{"formula": "BaIn2As2", "sg": "No. 10", "xc": "HSE06+SOC", "undoped electrical conductivity over relaxation time along the best-conducting direction at 600 K [×10¹⁸ per Ω m s]": 0.0053, "undoped electrical conductivity over relaxation time along the best-conducting direction at 900 K [×10¹⁸ per Ω m s]": 0.080, "undoped conductivity-to-relaxation-time ratio in the second most conductive principal direction at 600 K [×10¹⁸ per Ω m s]": 0.0047, "undoped conductivity-to-relaxation-time ratio in the second most conductive principal direction at 900 K [×10¹⁸ per Ω m s]": 0.078, "intrinsic conductivity per relaxation time σ/τ at 600 K along the least conductive axis [×10¹⁸ per Ω m s]": 0.0017, "intrinsic conductivity per relaxation time σ/τ at 900 K along the least conductive axis [×10¹⁸ per Ω m s]": 0.025}
{"formula": "Sr2NiGa3", "sg": "Pmm2", "xc": "r2SCAN meta-GGA", "average Bader volume per Sr atom [Å^3]": 20.5, "average Bader volume per Ni atom [Å^3]": 23.9, "average Bader volume per Ga atom [Å^3]": 27.1}
{"formula": "La2MgTiO6", "sg": "No. 148", "xc": "r2SCAN meta-GGA", "Mg quadrupolar coupling magnitude [MHz]": 1.78, "position of the highest-frequency peak in the magnesium NQR spectrum [MHz]": 0.535, "electric field gradient V_zz at Ti [×10²¹ V/m²]": 0.94, "asymmetry parameter of the electric field gradient at Ti": 0.00, "Ti quadrupolar coupling magnitude [MHz]": 5.63, "position of the highest-frequency peak in the titanium NQR spectrum [MHz]": 1.21}
{"formula": "In2SnO5", "sg": "Cmcm", "case": "N on O's site, site 4c at 0 0.75 0.25, in the growth that favours it most", "xc": "r2SCAN with HSE06 band edges", "ΔE_f(q = +1) with the Fermi energy at the VBM [eV]": 2.14, "ΔE_f(q = 0) with the Fermi energy at the VBM [eV]": 3.13, "ΔE_f(q = -1) with the Fermi energy at the VBM [eV]": 4.79}